{"compound": "trigonal C4 Li1 Nb5 O2", "space_group": "P-3m1", "method": "r²SCAN", "E_form [eV atom⁻¹]": -1.23}
{"compound": "tetragonal Al1 Au2 Pd2", "space_group": "I4/mmm", "method": "BEEF-vdW", "E_form [eV atom⁻¹]": -0.48}
{"compound": "LaCo13", "space_group": "Fm-3c", "method": "r²SCAN", "E_form [eV atom⁻¹]": -0.01}
{"compound": "Y8O10(O2)F2", "space_group": "C2/m", "method": "r²SCAN", "E_form [eV atom⁻¹]": -3.75}
{"compound": "monoclinic Ca8 Ni3 Pb1", "space_group": "Pm", "method": "PBEsol", "E_form [eV atom⁻¹]": -0.14}
{"compound": "hexagonal Cl1 F2 Rb1", "space_group": "P6_3/mmc", "method": "r²SCAN", "E_form [eV atom⁻¹]": -1.81}
{"compound": "BaZnInBi2", "space_group": "C2/m", "method": "r2SCAN+rVV10", "E_form [eV atom⁻¹]": -0.40}
{"compound": "tetragonal Gd1 Ge2 Li1 Pt1", "space_group": "I-4m2", "method": "PBEsol", "E_form [eV atom⁻¹]": -0.85}
{"compound": "trigonal Al1 In2 P2 Sb1", "space_group": "P3m1", "method": "PBEsol", "E_form [eV atom⁻¹]": -0.20}
{"compound": "triclinic Ca4 N4 Ti1", "space_group": "P-1", "method": "r²SCAN", "E_form [eV atom⁻¹]": -1.35}
{"compound": "hexagonal YSi2", "method": "r²SCAN", "E_form [eV atom⁻¹]": -0.55}
{"compound": "VRh2Pt8", "space_group": "C2/m", "method": "r²SCAN", "E_form [eV atom⁻¹]": -0.23}